With GGA-PBEsol, we obtain for Ga5BN6 [R3] a unit cell volume (hexagonal axes, Z = 3) of 369.8 Å³. Calculations on orthorhombic lead fluoride with MACE-MPA-0 (machine-learned potential) yield a unit-cell volume of 202.5 Å³ and a number of formula units Z of 4. Calculations on SrSn2Sb2 [R-3m] with LDA yield a unit cell volume (hexagonal axes, 15 atoms) of 461.6 Å³ and a volume per atom of 30.78 Å³. Calculations on RbZnBiF6 [P312] with r²SCAN yield a cell volume (9 atoms) of 173.0 Å³. Calculations on TiSnO3 [R3m] with r²SCAN+rVV10 yield a conventional cell volume (hexagonal axes, 15 atoms) of 186.9 Å³. With r²SCAN, we obtain for YIrSi [P21/c] a cell volume of 223.8 Å³, a number of formula units Z of 4 and a volume per atom of 18.65 Å³. Calculations on Hg3Al2Se6 [R3] with r²SCAN yield a cell volume V (hexagonal axes, 33 atoms) of 921.3 Å³. Calculations on Li2CdSiSe4 [I-42m] with r²SCAN yield a unit cell volume of 382.0 Å³ and a number of formula units Z of 2. With r²SCAN+rVV10, we obtain for Zn4TeS3 [R3m] a unit cell volume (hexagonal axes) of 513.6 Å³ and a number of atoms in the cell of 24. With MACE-MPA-0 (machine-learned potential), we obtain for LaYGa2O6 [R32] a cell volume (hexagonal axes, Z = 3) of 353.5 Å³. With r²SCAN, we obtain for MgPtPd4 [Cmmm] a unit cell volume of 180.7 Å³ and a number of formula units Z of 2. With AM05, we obtain for TiVGe2Si2 [F222] a volume of the conventional unit cell of 335.3 Å³, a number of formula units Z of 4 and a volume per atom of 13.97 Å³. Calculations on Ba2FeWO6 [P-6m2] with r²SCAN+U yield a volume of the conventional unit cell of 278.6 Å³ and a number of atoms in the cell of 20. Calculations on Hf2SbS [R3m] with HSE yield a cell volume V (hexagonal axes, Z = 3) of 240.7 Å³. With SevenNet-0 (machine-learned potential), we obtain for Ba3In2O5Se [P4/mmm] a unit-cell volume (11 atoms) of 218.4 Å³. With PET-OMat-S (machine-learned potential), we obtain for K2Al2S3Te [C2] a unit cell volume of 463.4 Å³ and a number of formula units Z of 2. Calculations on Cr2Cu5Ga3 [P21/m] with r²SCAN yield a volume of the conventional unit cell of 519.2 Å³ and a number of atoms in the cell of 40. With SevenNet-l3i5 (machine-learned potential), we obtain for Ta4N5 [I4/m] a cell volume V of 204.5 Å³, a number of formula units Z of 2 and a volume per atom of 11.36 Å³. With r²SCAN+rVV10, we obtain for Ra3Sb4 [Fdd2] a conventional cell volume (56 atoms) of 2393 Å³ and a volume per atom of 42.74 Å³. With r²SCAN, we obtain for RuO2F [Pnna] a conventional cell volume (Z = 4) of 213.3 Å³. With PET-OMAD-S+D3(BJ) (machine-learned potential), we obtain for BiSb3Se3Te3 [R3m] a unit cell volume (hexagonal axes, 30 atoms) of 827.9 Å³. With PET-OMat-S (machine-learned potential), we obtain for KNa2N9 [C2/m] a cell volume V (24 atoms) of 407.2 Å³. Calculations on hafnium monoxide (HfO) [P-62m] with r²SCAN yield a unit cell volume (Z = 3) of 74.63 Å³. Calculations on Cu2InAlS2Se2 [C2] with PET-OMat-S (machine-learned potential) yield a conventional cell volume (16 atoms) of 349.6 Å³ and a volume per atom of 21.85 Å³.